DFT results

Mn2FeTaO6 in R3 by DFT-r2SCAN -> ΔE_f -2.29 eV/atom
CsBiSiS4 in No. 14 by r2SCAN+rVV10 -> ΔE_f -0.97 eV/atom
TaZrC2 in No. 123 by DFT-r2SCAN -> ΔE_f -0.91 eV/atom
CdZnSSe in R3m by DFT-PBEsol -> ΔE_f -0.65 eV/atom
Zr(SeO3)2 in P21 by DFT-r2SCAN -> ΔE_f -1.77 eV/atom [expt.: Zr(SeO3)2 (phase not stated): formation enthalpy -1609.5 kJ/mol (298.15 K, HF solution calorimetry)]
Cs2AuF in No. 47 by r2SCAN+rVV10 -> ΔE_f -1.59 eV/atom
MnVTe2 in No. 164 by r2SCAN+rVV10 -> ΔE_f -0.59 eV/atom
LaCuSn2 in No. 129 by DFT-r2SCAN -> ΔE_f -0.50 eV/atom
CsAu4 in No. 69 by DFT-r2SCAN -> ΔE_f -0.20 eV/atom
LiRhPd2Bi2 in No. 156 by DFT-PBE -> ΔE_f -0.29 eV/atom
Rb2(N3)Br in No. 140 by DFT-r2SCAN -> ΔE_f -0.78 eV/atom
CdTe2 in No. 205 by DFT-r2SCAN -> ΔE_f -0.31 eV/atom
AuCl in Cmcm by r2SCAN+D4 -> ΔE_f -0.26 eV/atom [expt.: AuCl (I41/amd): formation enthalpy -34.7 kJ/mol (298.15 K)]
PbSb2O6-type CaSb2O6 in P-31m by DFT-r2SCAN -> ΔE_f -2.06 eV/atom
Ag5PS4Cl2 in Amm2 by DFT-r2SCAN -> ΔE_f -0.40 eV/atom
LiBaBi in No. 129 by r2SCAN+rVV10 -> ΔE_f -1.03 eV/atom
Pd3TlPbS2 in No. 166 by DFT-r2SCAN -> ΔE_f -0.44 eV/atom
Th4Si3As in Pm-3m by DFT-r2SCAN -> ΔE_f -0.96 eV/atom
Y2AgCd in No. 123 by DFT-r2SCAN -> ΔE_f -0.35 eV/atom
Bi8GaB23S48 in No. 1 by DFT-r2SCAN -> ΔE_f -0.46 eV/atom
LiSn in No. 123 by DFT-PBEsol -> ΔE_f -0.36 eV/atom [expt.: LiSn (ζ): formation enthalpy -70.2 kJ/mol, or -0.364 eV/atom]
Li4NbO4 in No. 87 by DFT-PBEsol -> ΔE_f -2.21 eV/atom
Ba2Ge in No. 62 by DFT-r2SCAN -> ΔE_f -0.64 eV/atom
TlSeCN in P4/nmm by r2SCAN+rVV10 -> ΔE_f 0.13 eV/atom